DFT results

r²SCAN+rVV10 predicts that monolayer PtS2 on NiAl(110) (remark: the sheet didn't stay whole) has an unrelaxed work of adhesion of 1.442 J/m2, an equilibrium interlayer distance d<sub>eq</sub> of 2.16 Å, a work function Φ of the contact of 4.911 eV and an E<sub>vac</sub>(with sheet) − E<sub>vac</sub>(without sheet) of 0.405 eV.
r²SCAN+rVV10 gives the ML BiOCl/Pt(110) interface an unrelaxed work of adhesion of 0.738 J/m2, an equilibrium interlayer distance d<sub>eq</sub> of 2.288 Å, a work function Φ of the contact of 5.350 eV and an E<sub>vac</sub>(with sheet) − E<sub>vac</sub>(without sheet) of -0.555 eV.
r²SCAN+rVV10 gives the ML MoSSe (Se side down)/Tl(10-10) interface an unrelaxed work of adhesion of 0.418 J/m2, an equilibrium interlayer distance d<sub>eq</sub> of 3.069 Å, a work function Φ of the contact of 3.654 eV and an E<sub>vac</sub>(with sheet) − E<sub>vac</sub>(without sheet) of 1.213 eV.
r²SCAN+rVV10 gives the ML ZrSe<sub>2</sub>/Cd(0001) interface an unrelaxed work of adhesion of 0.588 J/m2, an equilibrium interlayer distance d<sub>eq</sub> of 3.06 Å, a work function Φ of the contact of 3.87 eV and an E<sub>vac</sub>(with sheet) − E<sub>vac</sub>(without sheet) of 1.17 eV.
r²SCAN+rVV10 predicts that monolayer GaTe on RuAl(110) has an unrelaxed work of adhesion of 1.410 J/m2, an equilibrium interlayer distance d<sub>eq</sub> of 2.544 Å, a work function Φ of the contact of 4.883 eV and an E<sub>vac</sub>(with sheet) − E<sub>vac</sub>(without sheet) of -0.538 eV.
r²SCAN+rVV10 predicts that monolayer Bi2Te3 on Sc(10-10) (remark: the sheet didn't stay whole) has an unrelaxed work of adhesion of 4.371 J/m2, an equilibrium interlayer distance d<sub>eq</sub> of 1.442 Å, a work function Φ of the contact of 3.652 eV and an E<sub>vac</sub>(with sheet) − E<sub>vac</sub>(without sheet) of 1.011 eV.
r²SCAN+rVV10 gives the ML WSSe (S side down)/CoSi<sub>2</sub>(110) interface an unrelaxed work of adhesion of 0.573 J/m2, an equilibrium interlayer distance d<sub>eq</sub> of 2.83 Å, a work function Φ of the contact of 5.04 eV and an E<sub>vac</sub>(with sheet) − E<sub>vac</sub>(without sheet) of -1.08 eV.
r²SCAN+rVV10 gives the ML ZrS<sub>2</sub>/Ni(111) interface an unrelaxed work of adhesion of 1.633 J/m2, an equilibrium interlayer distance d<sub>eq</sub> of 1.86 Å, a work function Φ of the contact of 4.981 eV and an E<sub>vac</sub>(with sheet) − E<sub>vac</sub>(without sheet) of 0.222 eV.
r²SCAN+rVV10 gives the ML PtSe<sub>2</sub>/Y(0001) interface an unrelaxed work of adhesion of 2.994 J/m2, an equilibrium interlayer distance d<sub>eq</sub> of 1.905 Å, a work function Φ of the contact of 3.315 eV and an E<sub>vac</sub>(with sheet) − E<sub>vac</sub>(without sheet) of 1.528 eV.
r²SCAN+rVV10 gives the ML InSe/MoSi<sub>2</sub>(110) interface an unrelaxed work of adhesion of 0.758 J/m2, an equilibrium interlayer distance d<sub>eq</sub> of 2.69 Å, a work function Φ of the contact of 4.14 eV and an E<sub>vac</sub>(with sheet) − E<sub>vac</sub>(without sheet) of 0.232 eV.
r²SCAN+rVV10 predicts that the ML TiS<sub>3</sub>/NiAl(110) interface has an unrelaxed work of adhesion of 0.833 J/m2, an equilibrium interlayer distance d<sub>eq</sub> of 2.509 Å, a work function Φ of the contact of 4.881 eV and an E<sub>vac</sub>(with sheet) − E<sub>vac</sub>(without sheet) of -0.009 eV.
r²SCAN+rVV10 gives monolayer WSSe (S side down) on TaC(100) an unrelaxed work of adhesion of 0.610 J/m2, an equilibrium interlayer distance d<sub>eq</sub> of 3.05 Å, a work function Φ of the contact of 3.62 eV and an E<sub>vac</sub>(with sheet) − E<sub>vac</sub>(without sheet) of -0.0683 eV.
r²SCAN+rVV10 predicts that monolayer WSi2N4 on Sb(01-12) has an unrelaxed work of adhesion of 0.307 J/m2, an equilibrium interlayer distance d<sub>eq</sub> of 3.519 Å, a work function Φ of the contact of 4.132 eV and an E<sub>vac</sub>(with sheet) − E<sub>vac</sub>(without sheet) of -0.225 eV.
r²SCAN+rVV10 predicts that monolayer PtTe2 on Pt(110) has an unrelaxed work of adhesion of 2.195 J/m2, an equilibrium interlayer distance d<sub>eq</sub> of 2.109 Å, a work function Φ of the contact of 5.409 eV and an E<sub>vac</sub>(with sheet) − E<sub>vac</sub>(without sheet) of -0.666 eV.
r²SCAN+rVV10 predicts that monolayer WS2 on Cr(100) (remark: the sheet didn't stay whole) has an unrelaxed work of adhesion of 2.76 J/m2, an equilibrium interlayer distance d<sub>eq</sub> of 2.02 Å, a work function Φ of the contact of 4.15 eV and an E<sub>vac</sub>(with sheet) − E<sub>vac</sub>(without sheet) of 0.533 eV.
r²SCAN+rVV10 predicts that the ML BiOBr/MoSi<sub>2</sub>(110) interface has an unrelaxed work of adhesion of 0.566 J/m2, an equilibrium interlayer distance d<sub>eq</sub> of 2.944 Å, a work function Φ of the contact of 4.184 eV and an E<sub>vac</sub>(with sheet) − E<sub>vac</sub>(without sheet) of 0.067 eV.
r²SCAN+rVV10 gives the ML SnS/1T-TaS<sub>2</sub> interface an unrelaxed work of adhesion of 0.388 J/m2, an equilibrium interlayer distance d<sub>eq</sub> of 2.98 Å and a work function Φ of the contact of 5.19 eV.
r²SCAN+rVV10 gives the ML SnO/Pt<sub>3</sub>Sn(111) interface an unrelaxed work of adhesion of 1.923 J/m2, an equilibrium interlayer distance d<sub>eq</sub> of 2.408 Å, a work function Φ of the contact of 5.269 eV and an E<sub>vac</sub>(with sheet) − E<sub>vac</sub>(without sheet) of -1.565 eV.
r²SCAN+rVV10 gives the ML ZrS<sub>2</sub>/TaN(100) interface (remark: the sheet didn't stay whole) an unrelaxed work of adhesion of 2.15 J/m2, an equilibrium interlayer distance d<sub>eq</sub> of 2.49 Å, a work function Φ of the contact of 3.13 eV and an E<sub>vac</sub>(with sheet) − E<sub>vac</sub>(without sheet) of 2.06 eV.
r²SCAN+rVV10 predicts that the ML MoSe<sub>2</sub>/TiN(110) interface has an unrelaxed work of adhesion of 1.247 J/m2, an equilibrium interlayer distance d<sub>eq</sub> of 2.477 Å, a work function Φ of the contact of 3.073 eV and an E<sub>vac</sub>(with sheet) − E<sub>vac</sub>(without sheet) of 1.171 eV.
r²SCAN+rVV10 predicts that the ML GaSe/Cr(110) interface has an unrelaxed work of adhesion of 1.352 J/m2, an equilibrium interlayer distance d<sub>eq</sub> of 2.293 Å, a work function Φ of the contact of 5.037 eV and an E<sub>vac</sub>(with sheet) − E<sub>vac</sub>(without sheet) of -0.763 eV.
r²SCAN+rVV10 predicts that the ML Sb<sub>2</sub>Te<sub>3</sub>/TiN(100) interface has an unrelaxed work of adhesion of 0.705 J/m2, an equilibrium interlayer distance d<sub>eq</sub> of 3.07 Å, a work function Φ of the contact of 2.82 eV and an E<sub>vac</sub>(with sheet) − E<sub>vac</sub>(without sheet) of 1.23 eV.
r²SCAN+rVV10 gives monolayer InSe on Bi(0001) an unrelaxed work of adhesion of 0.249 J/m2, an equilibrium interlayer distance d<sub>eq</sub> of 3.30 Å, a work function Φ of the contact of 4.13 eV and an E<sub>vac</sub>(with sheet) − E<sub>vac</sub>(without sheet) of 0.201 eV.
r²SCAN+rVV10 predicts that the ML ZrSe<sub>2</sub>/Bi(0001) interface has an unrelaxed work of adhesion of 0.329 J/m2, an equilibrium interlayer distance d<sub>eq</sub> of 3.12 Å, a work function Φ of the contact of 4.22 eV and an E<sub>vac</sub>(with sheet) − E<sub>vac</sub>(without sheet) of 0.876 eV.
r²SCAN+rVV10 gives the ML MoSSe (S side down)/Rh(110) interface an unrelaxed work of adhesion of 1.738 J/m2, an equilibrium interlayer distance d<sub>eq</sub> of 2.077 Å and a work function Φ of the contact of 4.588 eV.